First-principles data

- SrLaAu2 (space group P4/mmm, no. 123): r²SCAN E_above_hull 56 meV atom⁻¹, atomisation energy per atom 3.95 eV atom⁻¹, total DOS at the Fermi energy 0.78 per eV per atom, unrenormalized Sommerfeld coefficient γ0 7.40 mJ/(mol K²), ρ_calc 9.56 g/cm^3, formation energy per atom including spin-orbit coupling -0.812 eV atom⁻¹
- Pd2PtZn8 (space group C2/m, no. 12): r²SCAN E_above_hull 57 meV atom⁻¹, atomisation energy per atom 2.69 eV atom⁻¹, total DOS at the Fermi energy 0.26 per eV per atom, unrenormalized Sommerfeld coefficient γ0 6.7 mJ/(mol K²), ρ_calc 9.99 g/cm^3, formation energy per atom including spin-orbit coupling -0.355 eV atom⁻¹
- La4Cu3O4Se4 (space group I-42m, no. 121): r²SCAN E_above_hull 1 meV atom⁻¹, atomisation energy per atom 5.61 eV atom⁻¹, total DOS at the Fermi energy 0.35 per eV per atom, unrenormalized Sommerfeld coefficient γ0 12.3 mJ/(mol K²), ρ_calc 6.52 g/cm^3
- Ni2FeSnO6 (space group R3): r2SCAN+U E_above_hull 70 meV atom⁻¹, total DOS at the Fermi energy 0.19 per eV per atom, unrenormalized Sommerfeld coefficient γ0 4.4 mJ/(mol K²), ρ_calc 6.23 g/cm^3, formation energy per atom including spin-orbit coupling -1.452 eV atom⁻¹
- FeNi3Al4 (space group P4/mmm, no. 123): r²SCAN E_above_hull 26 meV atom⁻¹, atomisation energy per atom 4.68 eV atom⁻¹, total DOS at the Fermi energy 0.41 per eV per atom, unrenormalized Sommerfeld coefficient γ0 7.76 mJ/(mol K²), ρ_calc 5.89 g/cm^3
- La6Ga2Ge (space group Immm, no. 71): r²SCAN E_above_hull 88 meV atom⁻¹, atomisation energy per atom 4.18 eV atom⁻¹, total DOS at the Fermi energy 0.87 per eV per atom, unrenormalized Sommerfeld coefficient γ0 18.45 mJ/(mol K²), ρ_calc 6.20 g/cm^3
- Ca3AgAu2 (space group Cmmm, no. 65): r²SCAN E_above_hull 34 meV atom⁻¹, atomisation energy per atom 3.30 eV atom⁻¹, total DOS at the Fermi energy 0.72 per eV per atom, unrenormalized Sommerfeld coefficient γ0 10.26 mJ/(mol K²), ρ_calc 7.19 g/cm^3, formation energy per atom including spin-orbit coupling -0.648 eV atom⁻¹
- La2MnCu3Ge4 (space group P-4m2, no. 115): r²SCAN E_above_hull 30 meV atom⁻¹, atomisation energy per atom 4.41 eV atom⁻¹, total DOS at the Fermi energy 0.23 per eV per atom, unrenormalized Sommerfeld coefficient γ0 5.5 mJ/(mol K²), ρ_calc 7.28 g/cm^3